First-principles data

crystal, space group, system, method, remark, result
melilite-type Ba2MgGe2O7, -, Ge-site Al (Al_Ge), r2SCAN with HSE06 band edges, -, no-phonon line energy for electron trapping by the defect in charge state 0 3.98 eV; Franck-Condon shift d_FC for capture of an electron by a center of charge 0 1.00 eV; mean phonon energy ħω for electron capture at q = 0 50 meV; lower-bound Huang-Rhys factor for capture of an electron by the defect with charge 0 19.9; peak emission energy E_em for electron capture at charge 0 (if radiative) 2.98 eV
La4Al2O9, "P21/c, no. 14", Al self-interstitial (Al_i), r2SCAN with HSE06 band edges, further charges may be stable, no-phonon line energy for hole trapping by the defect in charge state +1 4.04 eV; reorganization energy for hole capture by the q = +1 defect 1.02 eV; average vibrational quantum for hole capture by a center of charge +1 67 meV; lower limit on the Huang–Rhys factor for hole capture by a center of charge +1 15.2; classical activation energy for non-radiative capture of a hole by the defect with charge +1 2.23 eV; peak photon energy emitted if hole capture by the +1 charge state is radiative 3.02 eV
Cs2GeCl6, "Fm-3m, no. 225", H at an interstitial site (H_i), r2SCAN+rVV10 with HSE06 band edges, -, no-phonon line energy for hole trapping by the defect in charge state 0 2.65 eV; reorganization energy for hole capture by the q = 0 defect 1.08 eV; average vibrational quantum for hole capture by a center of charge 0 40 meV; lower limit on the Huang–Rhys factor for hole capture by a center of charge 0 26.8; classical activation energy for non-radiative capture of a hole by the defect with charge 0 0.58 eV; peak photon energy emitted if hole capture by the 0 charge state is radiative 1.58 eV
ZnTe, "F-43m, no. 216", Zn-site Ni (Ni_Zn), r2SCAN+rVV10 with HSE06 band edges, -, "no-phonon line energy for electron trapping by the defect in charge state 0 1.19 eV; Franck-Condon shift d_FC for capture of an electron by a center of charge 0 0.18 eV; mean phonon energy ħω for electron capture at q = 0 17 meV; lower-bound Huang-Rhys factor for capture of an electron by the defect with charge 0 10.2; classical NMP barrier (e⁻ capture, initial charge state 0) 1.46 eV; peak emission energy E_em for electron capture at charge 0 (if radiative) 1.01 eV"
w-AlN, -, N-site As (As_N), r2SCAN with HSE06 band edges, -, "no-phonon line energy for electron trapping by the defect in charge state +1 4.15 eV; Franck-Condon shift d_FC for capture of an electron by a center of charge +1 0.63 eV; mean phonon energy ħω for electron capture at q = +1 75 meV; lower-bound Huang-Rhys factor for capture of an electron by the defect with charge +1 8.4; classical NMP barrier (e⁻ capture, initial charge state +1) 4.92 eV; peak emission energy E_em for electron capture at charge +1 (if radiative) 3.52 eV"
Cd2Sn2SbP3, C2, Nb on Sn's site, r2SCAN+rVV10 with HSE06 band edges, -, no-phonon line energy for hole trapping by the defect in charge state 0 0.42 eV; reorganization energy for hole capture by the q = 0 defect 0.08 eV; peak photon energy emitted if hole capture by the 0 charge state is radiative 0.33 eV; photoluminescence linewidth at 300 K for recombination of a valence-band hole with the defect in charge state 0 0.15 eV
MgPd2PtO6, "Cmmm, no. 65", "O vacancy (V_O), site 8p at 0.21 0.37 0", r2SCAN with HSE06 band edges, -, "no-phonon line energy for electron trapping by the defect in charge state 0 0.33 eV; Franck-Condon shift d_FC for capture of an electron by a center of charge 0 0.11 eV; mean phonon energy ħω for electron capture at q = 0 41 meV; lower-bound Huang-Rhys factor for capture of an electron by the defect with charge 0 2.8; classical NMP barrier (e⁻ capture, initial charge state 0) 0.10 eV; peak emission energy E_em for electron capture at charge 0 (if radiative) 0.21 eV"
Lu2Ti4O11, "C2/c, no. 15", "O vacancy (V_O), site 8f at 0.13 0.2 0.95", r2SCAN with HSE06 band edges, further charges may be stable, no-phonon line energy for hole trapping by the defect in charge state +1 3.60 eV; average vibrational quantum for hole capture by a center of charge +1 61 meV; peak photon energy emitted if hole capture by the +1 charge state is radiative 2.43 eV
La4Zr3O12, "P1, no. 1", "O-site N (N_O), site 1a at 0.66 0.49 0.18", r2SCAN with HSE06 band edges, -, no-phonon line energy for electron trapping by the defect in charge state 0 3.52 eV; Franck-Condon shift d_FC for capture of an electron by a center of charge 0 1.27 eV; mean phonon energy ħω for electron capture at q = 0 51 meV; lower-bound Huang-Rhys factor for capture of an electron by the defect with charge 0 25.1; peak emission energy E_em for electron capture at charge 0 (if radiative) 2.25 eV
SrLaMgTaO6, "Pc, no. 7", Mg-site Li (Li_Mg), r2SCAN with HSE06 band edges, further charges may be stable, "no-phonon line energy for electron trapping by the defect in charge state 0 4.83 eV; Franck-Condon shift d_FC for capture of an electron by a center of charge 0 1.36 eV; mean phonon energy ħω for electron capture at q = 0 49 meV; lower-bound Huang-Rhys factor for capture of an electron by the defect with charge 0 28.0; classical NMP barrier (e⁻ capture, initial charge state 0) 2.21 eV; peak emission energy E_em for electron capture at charge 0 (if radiative) 3.47 eV"
Cu2CdSiS4, Pmn21, "S vacancy, site 4b at 0.22 0.84 0.87", r2SCAN with HSE06 band edges, -, no-phonon line energy for hole trapping by the defect in charge state -1 1.95 eV; reorganization energy for hole capture by the q = -1 defect 0.52 eV; peak photon energy emitted if hole capture by the -1 charge state is radiative 1.42 eV; photoluminescence linewidth at 300 K for recombination of a valence-band hole with the defect in charge state -1 0.40 eV
orthorhombic YF3, Pnma, Ca on Y's site, HSE06 hybrid DFT, further charges may be stable, "no-phonon line energy for electron trapping by the defect in charge state 0 9.21 eV; Franck-Condon shift d_FC for capture of an electron by a center of charge 0 2.98 eV; mean phonon energy ħω for electron capture at q = 0 58 meV; lower-bound Huang-Rhys factor for capture of an electron by the defect with charge 0 51.8; classical NMP barrier (e⁻ capture, initial charge state 0) 3.25 eV; peak emission energy E_em for electron capture at charge 0 (if radiative) 6.23 eV"